Calculated properties

crystal  symmetry  case  theory  remark  formation energy [eV]
In8P3As5  R3m, #160  neutral Va_In (site 3 of 8), 48-atom supercell, referenced to the pure elements  MACE-MPA-0 (machine-learned potential)  -  3.25
Zr6VSb2  P31m, #157  neutral Va_Zr (11-fold site), 27-atom supercell, referenced to the pure elements  MS1  doubtful: it includes the strain energy of another functional's geometry  2.95
In4Ga  P4/nbm  neutral In vacancy, In-rich  r2SCAN meta-GGA  -  0.39
Mo8P5  Pm, #6  neutral Va_Mo (site 5 of 8), 26-atom supercell, Mo-rich conditions  r2SCAN meta-GGA  -  1.28
RbKI2O6  Pm, #6  neutral Va_O (3-fold site), 30-atom supercell, referenced to the pure elements  GGA-PBEsol  doubtful: two programs disagree under PBEsol  1.71
MnFe2Rh9  P4/mmm, #123  neutral Va_Fe, 48-atom supercell, referenced to the pure elements  PET-OMat-S (machine-learned potential)  not the ground state  1.90
Pd5Ag2Te  I4mm, #107  neutral Ag_Pd (12-fold site), 32-atom supercell, referenced to the pure elements  PET-MAD-S 1.6 (machine-learned potential)  -  0.35
Hg4Zn3Te7  Cm, #8  neutral Va_Te (site 2 of 7), 42-atom supercell, referenced to the pure elements  WC  doubtful: it includes the strain energy of another functional's geometry  1.99
Zr2CuS4  I41/amd, #141  neutral Va_S, 28-atom supercell, referenced to the pure elements  r2SCAN meta-GGA  -  4.59
Ca4PtGa3  Amm2, #38  neutral Va_Ca, Ca-rich conditions  r2SCAN meta-GGA  -  2.05
dicalcium ruthenate (Ca2RuO4)  P21/c, #14  neutral Va_Ru, Ru-rich conditions  r2SCAN meta-GGA  -  1.87
Mo2PtAl9  R3  neutral Mo vacancy (next to 12 Al), 48-atom cell, from the pure elements  r²SCAN+D3(BJ)-ATM  -  3.66
Ag4(SO4)Te  P213, #198  neutral Va_O, O-rich conditions  r2SCAN meta-GGA  -  2.50
Hg2SiTe4  I-42m, #121  neutral Va_Si, 35-atom supercell, referenced to the pure elements  GGA-PBEsol  -  2.45
MgY3Pd4  P4/mmm, #123  neutral B_i, 32-atom supercell, referenced to the pure elements  r2SCAN meta-GGA  -  1.17
NbPd2  Immm  neutral Nb vacancy, Nb-rich  r2SCAN meta-GGA  -  2.77
PbBrI  R-3m, #166  neutral Pb_i, 24-atom supercell, referenced to the pure elements  r²SCAN+D3(BJ)  -  1.70
Ba2RhNi  R3m, #160  neutral Va_Ba (site 1 of 2), 28-atom supercell, referenced to the pure elements  DFT-LDA  doubtful: it includes the strain energy of another functional's geometry  3.18
Ti6ZnAs2  P31m, #157  neutral Ti_Zn, 54-atom supercell, referenced to the pure elements  r²SCAN+SOC  doubtful: it includes the strain energy of another functional's geometry  1.23
InGa2Sn  P4/nmm, #129  neutral Va_Sn, 32-atom supercell, referenced to the pure elements  rMS-RPBEl  doubtful: it includes the strain energy of another functional's geometry  0.21
sulvanite Cu3NbSe4  P-43m  neutral Se vacancy, Se-rich  r2SCAN meta-GGA  -  4.04
Au13Ag3  Amm2, #38  neutral Ag_Au (site 7 of 7), 32-atom supercell, Au-rich conditions  MS0  doubtful: it includes the strain energy of another functional's geometry  0.01
Cd2Sn2SbAs3  C2, #5  neutral Va_Sb, Sb-rich conditions  r²SCAN+rVV10  -  1.59
Ge2Si3C5  Imm2  neutral C-on-Ge antisite (next to 2 C), 50-atom cell, from the pure elements  GGA-PBEsol  -  0.29